formula & symmetry & method & calculated energy gap including spin-orbit interaction [eV] \\
\hline
W$_{2}$RhPt & Cmmm & r2SCAN meta-GGA & 0.00 \\